ordered Mg₀.₈Cd₀.₂Te (P3m1, trigonal); phonons at Γ and the response to a field (r2SCAN+rVV10); static dielectric constant εs (AMSET input): 7.8; effective polar-optical-phonon (POP) energy: 31 meV
germanium(IV) selenide (GeSe₂) (Fdd2, orthorhombic); phonons at Γ and the response to a field (r2SCAN+rVV10); static dielectric constant εs (AMSET input): 8.3; effective polar-optical-phonon (POP) energy: 21 meV
LuSc₅Au₆Sb₈ (I-4, tetragonal), temperature: 600, bands: hse06, carriers: electrons, doping: 19; phonons at Γ and the response to a field (r2SCAN+rVV10); static dielectric constant εs (AMSET input): 37.8; effective polar-optical-phonon (POP) energy: 17 meV
Bi₂Se₂S (Pnma, orthorhombic); phonons at Γ and the response to a field (r2SCAN+rVV10); static dielectric constant εs (AMSET input): 68.6; effective polar-optical-phonon (POP) energy: 20 meV
Sr₂PtAs₂ (Cmc2₁, orthorhombic), temperature: 600, bands: hse06, carriers: holes, doping: 19; phonons at Γ and the response to a field (r2SCAN+rVV10); static dielectric constant εs (AMSET input): 19.4; effective polar-optical-phonon (POP) energy: 17 meV
calcium polonide (CaPo) (P6₃/mmc, hexagonal), temperature: 900, bands: hse06, carriers: electrons, doping: 19; phonons at Γ and the response to a field (r2SCAN); static dielectric constant εs (AMSET input): 12.6; effective polar-optical-phonon (POP) energy: 24 meV
Ga₂GeTe (I-42d, tetragonal), temperature: 300, carriers: electrons, doping: 19; phonons at Γ and the response to a field (r2SCAN+rVV10); static dielectric constant εs (AMSET input): 16.1; effective polar-optical-phonon (POP) energy: 23 meV
LiCu₂TaTe₄ (P-42m, tetragonal), temperature: 600, bands: hse06, carriers: holes, doping: 19; phonons at Γ and the response to a field (r2SCAN+rVV10); static dielectric constant εs (AMSET input): 7.5; effective polar-optical-phonon (POP) energy: 28 meV